## cesium lead fluoride CsPb2F7 in No. 65
r²SCAN results
PDOS(EF) of lead 6s orbitals per eV per atom of Pb: 0.52
PDOS(EF) of lead 6p orbitals per eV per atom of Pb: 0.031
PDOS(EF) of fluorine 2p orbitals per eV per atom of F: 0.17

## dysprosium nickel boride DyNiB4 in No. 139
r²SCAN results
PDOS(EF) of dysprosium 5d orbitals per eV per atom of Dy: 0.41
PDOS(EF) of nickel 3d orbitals per eV per atom of Ni: 0.63
PDOS(EF) of boron 2p orbitals per eV per atom of B: 0.14

## rhodium ruthenium sulfide RhRuS4 in No. 14
r²SCAN results
PDOS(EF) of rhodium 4d orbitals per eV per atom of Rh: 0.69
PDOS(EF) of ruthenium 4d orbitals per eV per atom of Ru: 0.24
PDOS(EF) of sulfur 3p orbitals per eV per atom of S: 0.19

## zirconium iridium antimonide Zr10IrSb5 in No. 97
r²SCAN results
PDOS(EF) of zirconium 4d orbitals per eV per atom of Zr: 0.90
PDOS(EF) of iridium 5d orbitals per eV per atom of Ir: 0.78
PDOS(EF) of antimony 5s orbitals per eV per atom of Sb: 0.011
PDOS(EF) of antimony 5p orbitals per eV per atom of Sb: 0.081

## calcium yttrium rhodium boride CaYRh6B4 in No. 47
r²SCAN results
PDOS(EF) of calcium 3d orbitals per eV per atom of Ca: 0.25
PDOS(EF) of yttrium 4d orbitals per eV per atom of Y: 0.84
PDOS(EF) of rhodium 4d orbitals per eV per atom of Rh: 0.34
PDOS(EF) of boron 2p orbitals per eV per atom of B: 0.19

## lanthanum scandium antimonide La4ScSb5 in No. 139
r²SCAN+rVV10 results
PDOS(EF) of lanthanum 5d orbitals per eV per atom of La: 0.10
PDOS(EF) of lanthanum 4f orbitals per eV per atom of La: 0.022
PDOS(EF) of scandium 3d orbitals per eV per atom of Sc: 0.076
PDOS(EF) of antimony 5s orbitals per eV per atom of Sb: 0.00
PDOS(EF) of antimony 5p orbitals per eV per atom of Sb: 0.082

## ScAu2Sn in Fm-3m
r²SCAN results
PDOS(EF) of scandium 3d orbitals per eV per atom of Sc: 0.53
PDOS(EF) of gold 5d orbitals per eV per atom of Au: 0.050
PDOS(EF) of tin 5s orbitals per eV per atom of Sn: 0.12
PDOS(EF) of tin 5p orbitals per eV per atom of Sn: 0.22

## intermetallic Sc4NiAu2Zn in No. 166
r²SCAN results
PDOS(EF) of scandium 3d orbitals per eV per atom of Sc: 0.69
PDOS(EF) of nickel 3d orbitals per eV per atom of Ni: 0.42
PDOS(EF) of gold 5d orbitals per eV per atom of Au: 0.089
PDOS(EF) of zinc 3d orbitals per eV per atom of Zn: 0.012

## intermetallic La2MgAg in No. 123
r²SCAN results
PDOS(EF) of lanthanum 5d orbitals per eV per atom of La: 1.37
PDOS(EF) of lanthanum 4f orbitals per eV per atom of La: 0.099
PDOS(EF) of silver 4d orbitals per eV per atom of Ag: 0.086

## V8Al4CN3 in P-3m1
r²SCAN results
PDOS(EF) of vanadium 3d orbitals per eV per atom of V: 1.00
PDOS(EF) of aluminum 3p orbitals per eV per atom of Al: 0.082
PDOS(EF) of carbon 2p orbitals per eV per atom of C: 0.047
PDOS(EF) of nitrogen 2p orbitals per eV per atom of N: 0.077

## intermetallic LaCuAu2 in No. 15
r²SCAN results
PDOS(EF) of lanthanum 5d orbitals per eV per atom of La: 1.01
PDOS(EF) of lanthanum 4f orbitals per eV per atom of La: 0.11
PDOS(EF) of copper 3d orbitals per eV per atom of Cu: 0.12
PDOS(EF) of gold 5d orbitals per eV per atom of Au: 0.063

## Zr4Co3Cu in Pmm2
r²SCAN results
PDOS(EF) of zirconium 4d orbitals per eV per atom of Zr: 0.91
PDOS(EF) of cobalt 3d orbitals per eV per atom of Co: 0.44
PDOS(EF) of copper 3d orbitals per eV per atom of Cu: 0.084

## calcium ruthenium indium nitride Ca2RuInN in No. 123
r²SCAN results
PDOS(EF) of calcium 3d orbitals per eV per atom of Ca: 0.15
PDOS(EF) of ruthenium 4d orbitals per eV per atom of Ru: 0.44
PDOS(EF) of indium 5s orbitals per eV per atom of In: 0.025
PDOS(EF) of indium 5p orbitals per eV per atom of In: 0.34
PDOS(EF) of nitrogen 2p orbitals per eV per atom of N: 0.10

## ZrRhSi in Pnma
r²SCAN results
PDOS(EF) of zirconium 4d orbitals per eV per atom of Zr: 0.90
PDOS(EF) of rhodium 4d orbitals per eV per atom of Rh: 0.53
PDOS(EF) of silicon 3p orbitals per eV per atom of Si: 0.26

## intermetallic Hf3Rh2Ir in No. 164
r²SCAN results
PDOS(EF) of hafnium 5d orbitals per eV per atom of Hf: 0.71
PDOS(EF) of rhodium 4d orbitals per eV per atom of Rh: 0.69
PDOS(EF) of iridium 5d orbitals per eV per atom of Ir: 0.60

## intermetallic Ca2Ir2InAl3 in No. 8
r²SCAN results
PDOS(EF) of calcium 3d orbitals per eV per atom of Ca: 0.31
PDOS(EF) of iridium 5d orbitals per eV per atom of Ir: 0.39
PDOS(EF) of indium 5s orbitals per eV per atom of In: 0.051
PDOS(EF) of indium 5p orbitals per eV per atom of In: 0.47
PDOS(EF) of aluminum 3p orbitals per eV per atom of Al: 0.44

## intermetallic TiNb2Rh9 in No. 123
r²SCAN results
PDOS(EF) of titanium 3d orbitals per eV per atom of Ti: 0.35
PDOS(EF) of niobium 4d orbitals per eV per atom of Nb: 0.30
PDOS(EF) of rhodium 4d orbitals per eV per atom of Rh: 0.51

## intermetallic Ag2Zn2Al in No. 15
r²SCAN results
PDOS(EF) of silver 4d orbitals per eV per atom of Ag: 0.041
PDOS(EF) of zinc 3d orbitals per eV per atom of Zn: 0.006
PDOS(EF) of aluminum 3p orbitals per eV per atom of Al: 0.37

## Pd8Sn2Sb in C2/m
r²SCAN results
PDOS(EF) of palladium 4d orbitals per eV per atom of Pd: 0.28
PDOS(EF) of tin 5s orbitals per eV per atom of Sn: 0.11
PDOS(EF) of tin 5p orbitals per eV per atom of Sn: 0.39
PDOS(EF) of antimony 5s orbitals per eV per atom of Sb: 0.078
PDOS(EF) of antimony 5p orbitals per eV per atom of Sb: 0.46

## Sc3Co in Pnma
r²SCAN results
PDOS(EF) of scandium 3d orbitals per eV per atom of Sc: 0.91
PDOS(EF) of cobalt 3d orbitals per eV per atom of Co: 0.44

## intermetallic YPd7Bi2 in No. 139
r²SCAN results
PDOS(EF) of yttrium 4d orbitals per eV per atom of Y: 0.33
PDOS(EF) of palladium 4d orbitals per eV per atom of Pd: 0.12
PDOS(EF) of bismuth 6s orbitals per eV per atom of Bi: 0.041
PDOS(EF) of bismuth 6p orbitals per eV per atom of Bi: 0.38

## thulium cobalt silicide TmCoSi2 in No. 63
r²SCAN results
PDOS(EF) of thulium 5d orbitals per eV per atom of Tm: 0.45
PDOS(EF) of cobalt 3d orbitals per eV per atom of Co: 0.63
PDOS(EF) of silicon 3p orbitals per eV per atom of Si: 0.20

## intermetallic Ca8Pt2Zn in No. 8
r²SCAN results
PDOS(EF) of calcium 3d orbitals per eV per atom of Ca: 0.56
PDOS(EF) of platinum 5d orbitals per eV per atom of Pt: 0.087
PDOS(EF) of zinc 3d orbitals per eV per atom of Zn: 0.004

## strontium titanium molybdenum oxide Sr5Ti4MoO15 in No. 65
r²SCAN+U results
PDOS(EF) of strontium 4d orbitals per eV per atom of Sr: 0.004
PDOS(EF) of titanium 3d orbitals per eV per atom of Ti: 0.007
PDOS(EF) of molybdenum 4d orbitals per eV per atom of Mo: 0.38
PDOS(EF) of oxygen 2p orbitals per eV per atom of O: 0.014